1. Na₄Al₂Si₄O₁₂(O₂) (space group Fmm2, #42): r2SCAN unit cell volume 1337 Å³, number of atoms in the cell 96
2. ScTiSb (space group P4/nmm, #129): r2SCAN unit cell volume 125.9 Å³, number of formula units Z 2
3. Sc₂Al₃B₃N₈ (space group Pm, #6): PBEsol unit-cell volume 150.8 Å³, number of atoms in the cell 16, volume per atom 9.425 Å³
4. WMoTe4 (space group Pmma): rVV10 volume of the unit cell 319.3 Å³, number of formula units Z 2, volume per atom 26.61 Å³
5. ZnPb₃S₄ (space group C2/m, #12): PBEsol+U cell volume (Z = 2) 370.0 Å³
6. Heusler ScPt₂Al: HSE06 unit cell volume (Z = 4) 256.1 Å³, volume per atom 16.00 Å³
7. LiRuAl₂ (space group Fm-3m, #225): r2SCAN unit-cell volume (16 atoms) 214.7 Å³
8. BaScSe2 (space group R-3m): SCAN conventional cell volume (hexagonal axes) 321.1 Å³, number of formula units Z 3